| Formula | Symmetry | Theory | Result |
|---|---|---|---|
| SrAu$_4$CuGa$_2$ | R$\bar{3}$m | DFT-PBEsol | unit cell volume (hexagonal axes, 24 atoms) 457.7 Å³ |
| Ba2AgAtO6 | R-3 | DFT-r2SCAN | conventional cell volume (hexagonal axes) 471.3 Å³; number of formula units Z 3 |
| Nb$_3$VB$_7$ | Cmcm | DFT-r2SCAN | cell volume V 410.1 Å³; number of formula units Z 4; volume per atom 9.320 Å³ |
| CaGeP$_2$ | I$\bar{4}$2d | r²SCAN+rVV10 | volume of the conventional unit cell (16 atoms) 362.6 Å³; volume per atom 22.66 Å³ |
| CaMg$_3$Cd$_2$Bi$_4$ | P2/m | r²SCAN+rVV10 | cell volume V (10 atoms) 288.7 Å³ |
| HfZrC$_2$ | P4/mmm | DFT-PBEsol | volume of the unit cell 49.89 Å³; number of formula units Z 1 |
| TaVGaC | P$\bar{6}$m2 | DFT-r2SCAN | conventional cell volume 104.6 Å³; number of formula units Z 2 |
| Sc2ZrPd3 | P4/mmm | DFT-r2SCAN | unit-cell volume (6 atoms) 108.4 Å³; volume per atom 18.06 Å³ |
| Ti$_2$Mn | I4/mmm | DFT-r2SCAN | unit-cell volume (Z = 2) 87.17 Å³; volume per atom 14.53 Å³ |
| KLiCu2Br4 | I222 | DFT-r2SCAN | cell volume V 445.5 Å³; number of atoms in the cell 16 |
| Ca$_2$TiTaO$_6$ | P4/mmm | DFT-PBEsol | cell volume V (Z = 1) 120.8 Å³; volume per atom 12.08 Å³ |
| rock-salt ScP | Fm$\bar{3}$m | PET-OMat-S (machine-learned potential) | unit-cell volume 150.6 Å³; number of atoms in the cell 8 |
| Be2Ge2PSbAs2 | C2 | DFT-HSE06 | volume of the conventional unit cell 324.5 Å³; number of atoms in the cell 16; volume per atom 20.28 Å³ |
| SnSi$_3$O$_8$ | C2 | DFT (LDA) | unit cell volume (24 atoms) 340.3 Å³; volume per atom 14.18 Å³ |
| Y$_2$Ag$_2$S$_2$TeSe | P1 | MS0 | volume of the conventional unit cell 195.9 Å³; number of formula units Z 1 |
| OsSe2 | Pnnm | SevenNet-l3i5 (machine-learned potential) | unit cell volume (Z = 2) 112.8 Å³ |